| Compound | Symmetry | Functional | Mass density [g/cm3] |
|---|---|---|---|
| orthorhombic La-Pt-Au compound La$_7$Pt$_2$Au$_2$ | Imm2 | DFT-r2SCAN | 8.66 |